Simulation summary

We ran GGA-PBEsol on Li2AgNbO4 [P-6m2] and found that its cell volume V (Z = 1) is 101.7 Å³ and its volume per atom is 12.72 Å³.
We ran LDA on In2BAsSb2 [I-4m2] and found that its cell volume V (12 atoms) is 310.1 Å³ and its volume per atom is 25.84 Å³.
We ran PBE+D3(BJ) on sulphur [P3121] and found that its cell volume V (3 atoms) is 71.93 Å³.
We ran GAM on Sr6Ca6SnSi5 [P-6] and found that its cell volume V (18 atoms) is 570.7 Å³.
We ran r²SCAN on B19 WIr [Pmma] and found that its cell volume V (Z = 2) is 59.81 Å³ and its volume per atom is 14.95 Å³.
We ran rigid-ion Morse (force field) on MgZnGe2O6 [R3] and found that its cell volume V (hexagonal axes) is 294.8 Å³ and its number of formula units Z is 3.
When Ti4Pd3Pt [Fmm2] is calculated with EAM (force field), the cell volume V (Z = 4) is 527.8 Å³ and the volume per atom is 16.50 Å³.
We ran r²SCAN on MnPtAl [P-62m] and found that its cell volume V is 137.0 Å³ and its number of formula units Z is 3.
We ran LDA on hcp Tm [P63/mmc] and found that its cell volume V is 54.32 Å³, its number of atoms in the cell is 2 and its volume per atom is 27.16 Å³.
When MoSSe [P-6m2] is calculated with optB88-vdW, the cell volume V (6 atoms) is 120.0 Å³.
When Cu3NCl2I [Pm] is calculated with r²SCAN, the cell volume V (Z = 1) is 143.8 Å³.
We ran r2SCAN+rVV10 on Na4DySc3Te8 [R-3m] and found that its cell volume V (hexagonal axes, 48 atoms) is 1396 Å³ and its volume per atom is 29.08 Å³.
When CsNa2As [Pmmn] is calculated with PBEsol+D3, the cell volume V (8 atoms) is 256.3 Å³.
When LiPS2 [C2/c] is calculated with HSE06+D3, the cell volume V is 605.1 Å³ and the number of formula units Z is 8.
When Mg2ZrSiO6 [R3] is calculated with r²SCAN, the cell volume V (hexagonal axes) is 297.0 Å³ and the number of atoms in the cell is 30.
When tetraphosphorus trisulfide diiodide [Cm] is calculated with r2SCAN+D4, the cell volume V is 543.1 Å³, the number of atoms in the cell is 18 and the volume per atom is 30.17 Å³.
We ran PET-OMAD-S (machine-learned potential) on Ta2WMo2 [C2/m] and found that its cell volume V is 162.2 Å³, its number of atoms in the cell is 10 and its volume per atom is 16.22 Å³.
When CeEuRu6B4 [Pmmm] is calculated with r²SCAN, the cell volume V (12 atoms) is 158.6 Å³ and the volume per atom is 13.22 Å³.
We ran PW91 on TaTiMo10 [I4/mmm] and found that its cell volume V is 384.8 Å³ and its number of atoms in the cell is 24.
We ran r2SCAN+rVV10 on AgVF6 [R-3] and found that its cell volume V (hexagonal axes) is 283.4 Å³ and its number of atoms in the cell is 24.
We ran HSE on Ca3Ti2O7 [I4/mmm] and found that its cell volume V (Z = 2) is 286.1 Å³.
When Co2TiSi2 [I4/mmm] is calculated with GGA-PBEsol, the cell volume V is 124.6 Å³ and the number of formula units Z is 2.
We ran r2SCAN+rVV10 on NdO(NO3) [Pcca] and found that its cell volume V is 293.5 Å³ and its number of formula units Z is 4.
When InGaSSe2 [Cc] is calculated with PET-OMat-S (machine-learned potential), the cell volume V is 553.3 Å³ and the number of formula units Z is 4.
When YSc4Al2 [R-3m] is calculated with r²SCAN, the cell volume V (hexagonal axes) is 477.8 Å³ and the number of formula units Z is 3.
We ran r2SCAN-L on AgAu2Sb [Pmmm] and found that its cell volume V (Z = 1) is 88.83 Å³.
When B20 chromium monogermanide is calculated with GGA-PBEsol, the cell volume V is 103.9 Å³, the number of formula units Z is 4 and the volume per atom is 12.98 Å³.
When PZO [P4mm] is calculated with GGA-PBE, the cell volume V is 74.86 Å³ and the number of formula units Z is 1.
We ran r2SCAN+rVV10 on In3Se2S [Pnnm] and found that its cell volume V is 608.9 Å³ and its number of formula units Z is 4.
When Si2CGe [P-4m2] is calculated with GGA-PBE, the cell volume V is 61.15 Å³ and the number of atoms in the cell is 4.
We ran r²SCAN on Ba2SrIn3 [P-3m1] and found that its cell volume V is 222.2 Å³, its number of formula units Z is 1 and its volume per atom is 37.04 Å³.
We ran GGA-PBE on Ba4Fe2CuBi8 [I-42m] and found that its cell volume V (Z = 2) is 1010 Å³.